Calculated properties

Calculations on BaSrFeBiSe6 [F-43m] with PBEsol (remark: another spin order may be lower) yield a total magnetization of 3.09 μB per formula unit.
Calculations on calcium sulphite (CaSO3) [R-3] with r2SCAN yield a magnetic moment of 0.00 μB/formula unit.
With r2SCAN, we obtain for Sm2BeGa2O7 [P-42_1m] (remark: 4f moments left out) a magnetic moment per formula unit of 0.00 μB.
Calculations on YPd3B2 [P6/mmm] with r2SCAN (remark: the magnetic order is undecided) yield a net magnetisation per formula unit of 0.00 μ_B.
With r2SCAN, we obtain for LaNbNi10 [Pmmm] a magnetic moment of 3.0 μB per formula unit.
With r2SCAN+U, we obtain for CrIrO4 [Cmmm] (remark: the magnetic order is undecided) a magnetic moment of 1.61 μB per formula unit.
Calculations on La8Cu7CrO24 [Pm-3m] with r2SCAN+U (remark: the magnetic order is undecided) yield a magnetic moment of 3.17 μB per formula unit.
With r2SCAN+U, we obtain for Y2Cu2O5 [Pnma] a magnetic moment of 0.00 μB/formula unit.
Calculations on Hf2Al4C5 [R-3m] with r2SCAN yield a total spin moment of 0.00 μB per formula unit.
With r2SCAN+rVV10, we obtain for K3GdAt6 [C2] a total spin moment per formula unit of 7.0 μB.
With PBEsol, we obtain for HfMnB [P-62m] (remark: another spin order may be lower) a magnetic moment of 1.44 μB/formula unit.
Calculations on AgGeSiTe4 [Pbcm] with r2SCAN+rVV10 yield a net magnetisation per formula unit of 0.00 μ_B.
Calculations on Cs2AgNbS4 [Fddd] with r2SCAN+rVV10 yield a magnetic moment per formula unit of 0.00 μB.
With r2SCAN, we obtain for Ti6IrCu [P4mm] (remark: the magnetic order is undecided) a net magnetisation per formula unit of 0.00 μ_B.
With MS2, we obtain for CeB6 [Pm-3m] (remark: in its own antiferromagnetic order) a total magnetic moment of 0.00 μB per formula unit.
Calculations on K6Ba6In5AlP12 [P2_12_12] with r2SCAN+rVV10 yield a total spin moment of 0.00 μB per formula unit.
With PBEsol+SOC, we obtain for La2GaNiO6 [R-3] (remark: another spin order may be lower) a total magnetic moment per formula unit of 1.00 μB.
Calculations on ZnInAsSe [R3m] with r2SCAN+rVV10 yield a total spin moment of 0.00 μB per formula unit.
With r2SCAN, we obtain for NdFeAuSi3 [P-6m2] (remark: another spin order may be lower) a magnetic moment of 4.98 μB per formula unit.
Calculations on LaC6 [P6/mmm] with r2SCAN yield a net moment of 0.00 μB/formula unit.
Calculations on Al2B2O [R-3m] with PBEsol yield a total spin moment of 0.00 μB per formula unit.
Calculations on CsLi4Cl5 [Pmc2_1] with r2SCAN yield a magnetic moment per formula unit of 0.00 μB.
With r2SCAN, we obtain for KAu5 [P6/mmm] a magnetic moment per formula unit of 0.00 μB.
With PBEsol, we obtain for Ni3Co4Pt3 [P3m1] (remark: another spin order may be lower) a total spin moment per formula unit of 10.13 μB.